[r2SCAN+rVV10] Cu2ZnIn2S5 in I-42d: total spin moment per formula unit = 0.00 μB
[DFT-PBE] MgNbPt in F-43m: total spin moment per formula unit = 0.00 μB
[DFT-r2SCAN] RbKCl2F2 in I4mm: total spin moment per formula unit = 0.00 μB
[r2SCAN+U] Ac2MnFeO6 in P-1: total spin moment per formula unit = 7.0 μB
[r2SCAN+rVV10] ZrMnTe4 in P-3m1 (remark: another spin order may be lower): total spin moment per formula unit = 3.02 μB
[r2SCAN+rVV10] RbGeBr3 in Pna21: total spin moment per formula unit = 0.00 μB
[DFT-HSE06] FeBiO4 in I41md (remark: doubtful: a missing or small moment may come from starting with too little spin, or none; other calculations of this phase find no net moment): total spin moment per formula unit = 3.00 μB
[DFT-r2SCAN] V4P7 in P-42m (remark: the magnetic order is undecided): total spin moment per formula unit = 0.00 μB
[r2SCAN+rVV10] Sc5Se3 in Pnma: total spin moment per formula unit = 0.00 μB
[DFT-PBEsol] Fe8InGaAl6 in Fmmm (remark: another spin order may be lower): total spin moment per formula unit = 5.64 μB
[r2SCAN+D4] V2Te4O13 in P21/c: total spin moment per formula unit = 0.00 μB
[vdW-DF-cx+SOC] B2 PuTe: total spin moment per formula unit = 5.53 μB
[r2SCAN+rVV10] Ba4Al4Ge3Si in Pmm2 (remark: the magnetic order is undecided): total spin moment per formula unit = 0.67 μB
[DFT-r2SCAN] Mg2TiSn2Se8 in P2_12_12_1: total spin moment per formula unit = 0.00 μB
[DFT-HSE06] Co2ZnSn in Fm-3m (remark: other calculations of this phase find no net moment): total spin moment per formula unit = 3.38 μB
[DFT-r2SCAN] GdSc3O6 in Pnma (remark: the magnetic order is undecided): total spin moment per formula unit = 0.00 μB
[DFT-r2SCAN] Mo3Ge2 in I4/mcm: total spin moment per formula unit = 0.00 μB
[r2SCAN+rVV10] K2SrTe2 in P-3m1: total spin moment per formula unit = 0.00 μB
[DFT-r2SCAN] CsRbAt2 in R-3m: total spin moment per formula unit = 0.00 μB
[DFT-r2SCAN] CaCr2Se4 in P2/m (remark: the magnetic order is undecided): total spin moment per formula unit = 6.00 μB
[SCAN] MnHfO3 in R-3: total spin moment per formula unit = 0.00 μB
[DFT-PBEsol] AgAu2RhO4 in C2/m: total spin moment per formula unit = 0.00 μB
[DFT-r2SCAN] Al4GeS4 in Pa-3: total spin moment per formula unit = 0.00 μB
[DFT-r2SCAN] alpha-Ce2S3: total spin moment per formula unit = 2.0 μB
[DFT-r2SCAN] FeCo4Ga3 in P4/mmm: total spin moment per formula unit = 0.00 μB
[DFT-HSE06] Na3YIn2O6 in C2/m: total spin moment per formula unit = 0.00 μB
[DFT-r2SCAN] KPtAs in P2_13: total spin moment per formula unit = 0.00 μB
[r2SCAN+rVV10] CdPoO3 in R-3: total spin moment per formula unit = 0.00 μB
[DFT-PBE] ZrCo2Ge2 in I4/mmm: total spin moment per formula unit = 0.00 μB
[DFT-r2SCAN] Mn3Fe2Co6Ge in Imm2 (remark: another spin order may be lower): total spin moment per formula unit = 23.02 μB
[r2SCAN+rVV10] Cu3WSe5 in P6_3/mmc: total spin moment per formula unit = 0.00 μB
[OFR2] LaNiO2 in P4/mmm (remark: other calculations of this phase find no net moment): total spin moment per formula unit = 0.74 μB